{"compound": "Fe2P-type NiCoP", "method": "SevenNet-0 (machine-learned potential)", "unit-cell volume (9 atoms) [Å³]": 97.34}
{"compound": "Zn3HgMgSe5", "space_group": "No. 44", "method": "r2SCAN", "unit-cell volume [Å³]": 493.8, "number of formula units Z": 2}
{"compound": "Ba2MgS2I2", "space_group": "I4/mmm", "method": "r2SCAN", "unit-cell volume [Å³]": 449.1, "number of formula units Z": 2}
{"compound": "beta-gallium oxide hydroxide", "method": "r2SCAN", "unit-cell volume (8 atoms) [Å³]": 63.04}
{"compound": "La3URu4", "space_group": "I-43m", "method": "PBE", "unit-cell volume (Z = 2) [Å³]": 354.4}
{"compound": "wurtzite gallium mononitride", "method": "CHGNet 0.3.0 (machine-learned potential)", "unit-cell volume [Å³]": 46.69, "number of atoms in the cell": 4}
{"compound": "AlInSSe", "space_group": "No. 6", "method": "vdW-DF-cx", "unit-cell volume [Å³]": 207.5, "number of atoms in the cell": 8}
{"compound": "Cd2Ag3LiGe2S4Se4", "space_group": "No. 5", "method": "HSE06", "unit-cell volume (Z = 2) [Å³]": 781.4}